In4Sn3O12 (P1) / r2SCAN meta-GGA / isochoric heat capacity (50 K): 59 J/(mol K) / isochoric heat capacity (100 K): 154 J/(mol K) / isochoric heat capacity (200 K): 293 J/(mol K) / isochoric heat capacity (298 K): 367 J/(mol K) / isochoric heat capacity (600 K): 441 J/(mol K) / isochoric heat capacity (1000 K): 462 J/(mol K)
AgPdInO4 (Imma) / r2SCAN meta-GGA / isochoric heat capacity (50 K): 30.1 J/(mol K) / isochoric heat capacity (100 K): 60.2 J/(mol K) / isochoric heat capacity (200 K): 109.9 J/(mol K) / isochoric heat capacity (298 K): 137.9 J/(mol K) / isochoric heat capacity (600 K): 163.8 J/(mol K) / isochoric heat capacity (1000 K): 170.8 J/(mol K)
ThB2O5 (C2/c) / r2SCAN meta-GGA / isochoric heat capacity (50 K): 27.2 J/(mol K) / isochoric heat capacity (100 K): 62.4 J/(mol K) / isochoric heat capacity (200 K): 100.8 J/(mol K) / isochoric heat capacity (298 K): 124.8 J/(mol K) / isochoric heat capacity (600 K): 166.4 J/(mol K) / isochoric heat capacity (1000 K): 184.8 J/(mol K)
CaNi2O3(O2) (Pmmn) / r2SCAN+U / isochoric heat capacity (50 K): 18.4 J/(mol K) / isochoric heat capacity (100 K): 56.0 J/(mol K) / isochoric heat capacity (200 K): 116.8 J/(mol K) / isochoric heat capacity (298 K): 150.4 J/(mol K) / isochoric heat capacity (600 K): 184.0 J/(mol K) / isochoric heat capacity (1000 K): 193.6 J/(mol K)
Ti8AlC4 (I4/m) / r2SCAN meta-GGA / isochoric heat capacity (50 K): 21 J/(mol K) / isochoric heat capacity (100 K): 95 J/(mol K) / isochoric heat capacity (200 K): 198 J/(mol K) / isochoric heat capacity (298 K): 248 J/(mol K) / isochoric heat capacity (600 K): 300 J/(mol K) / isochoric heat capacity (1000 K): 316 J/(mol K)
Sr3Al2Si2 (Immm) / r2SCAN meta-GGA / isochoric heat capacity (50 K): 52.5 J/(mol K) / isochoric heat capacity (100 K): 108.5 J/(mol K) / isochoric heat capacity (200 K): 149.8 J/(mol K) / isochoric heat capacity (298 K): 162.4 J/(mol K) / isochoric heat capacity (600 K): 171.5 J/(mol K) / isochoric heat capacity (1000 K): 173.6 J/(mol K)
La2TiVO6 (P2_1/c) / r2SCAN+U / isochoric heat capacity (50 K): 32 J/(mol K) / isochoric heat capacity (100 K): 85 J/(mol K) / isochoric heat capacity (200 K): 163 J/(mol K) / isochoric heat capacity (298 K): 200 J/(mol K) / isochoric heat capacity (600 K): 235 J/(mol K) / isochoric heat capacity (1000 K): 244 J/(mol K)
C20H20CoN2O8 (P-1) / r2SCAN+rVV10 / isochoric heat capacity (50 K): 87 J/(mol K) / isochoric heat capacity (100 K): 189 J/(mol K) / isochoric heat capacity (200 K): 342 J/(mol K) / isochoric heat capacity (298 K): 479 J/(mol K) / isochoric heat capacity (600 K): 796 J/(mol K) / isochoric heat capacity (1000 K): 1000 J/(mol K)
C6H16Br4Cu2N2 (P21/c) / r2SCAN+rVV10 / isochoric heat capacity (50 K): 114 J/(mol K) / isochoric heat capacity (100 K): 189 J/(mol K) / isochoric heat capacity (200 K): 258 J/(mol K) / isochoric heat capacity (298 K): 309 J/(mol K) / isochoric heat capacity (600 K): 456 J/(mol K) / isochoric heat capacity (1000 K): 570 J/(mol K)
LiTl3Mo2O8 (P6_3mc) / r2SCAN meta-GGA / isochoric heat capacity (50 K): 122 J/(mol K) / isochoric heat capacity (100 K): 178 J/(mol K) / isochoric heat capacity (200 K): 241 J/(mol K) / isochoric heat capacity (298 K): 277 J/(mol K) / isochoric heat capacity (600 K): 323 J/(mol K) / isochoric heat capacity (1000 K): 339 J/(mol K)
Li2ZnBr4 (Pnma) / r2SCAN meta-GGA / isochoric heat capacity (50 K): 74.9 J/(mol K) / isochoric heat capacity (100 K): 126.7 J/(mol K) / isochoric heat capacity (200 K): 158.9 J/(mol K) / isochoric heat capacity (298 K): 167.3 J/(mol K) / isochoric heat capacity (600 K): 172.9 J/(mol K) / isochoric heat capacity (1000 K): 173.6 J/(mol K)
ZnGeN2 (P2_1/c) / r2SCAN meta-GGA / isochoric heat capacity (50 K): 10.0 J/(mol K) / isochoric heat capacity (100 K): 28.8 J/(mol K) / isochoric heat capacity (200 K): 54.8 J/(mol K) / isochoric heat capacity (298 K): 71.2 J/(mol K) / isochoric heat capacity (600 K): 90.4 J/(mol K) / isochoric heat capacity (1000 K): 96.0 J/(mol K)
SrPtO3 (Cmcm) / r2SCAN meta-GGA / isochoric heat capacity (50 K): 15.0 J/(mol K) / isochoric heat capacity (100 K): 40.0 J/(mol K) / isochoric heat capacity (200 K): 76.5 J/(mol K) / isochoric heat capacity (298 K): 96.5 J/(mol K) / isochoric heat capacity (600 K): 116.5 J/(mol K) / isochoric heat capacity (1000 K): 121.5 J/(mol K)
L12 MnZn3 / r2SCAN meta-GGA / isochoric heat capacity (50 K): 28.0 J/(mol K) / isochoric heat capacity (100 K): 66.8 J/(mol K) / isochoric heat capacity (200 K): 89.6 J/(mol K) / isochoric heat capacity (298 K): 94.8 J/(mol K) / isochoric heat capacity (600 K): 98.4 J/(mol K) / isochoric heat capacity (1000 K): 99.2 J/(mol K)
K3LuSb2 (Ibam) / r2SCAN+rVV10 / isochoric heat capacity (50 K): 85.2 J/(mol K) / isochoric heat capacity (100 K): 126.6 J/(mol K) / isochoric heat capacity (200 K): 143.4 J/(mol K) / isochoric heat capacity (298 K): 146.4 J/(mol K) / isochoric heat capacity (600 K): 148.8 J/(mol K) / isochoric heat capacity (1000 K): 149.4 J/(mol K)
Zn3FeCr8S16 (R3m) / r2SCAN meta-GGA / isochoric heat capacity (50 K): 90 J/(mol K) / isochoric heat capacity (100 K): 291 J/(mol K) / isochoric heat capacity (200 K): 529 J/(mol K) / isochoric heat capacity (298 K): 613 J/(mol K) / isochoric heat capacity (600 K): 675 J/(mol K) / isochoric heat capacity (1000 K): 689 J/(mol K)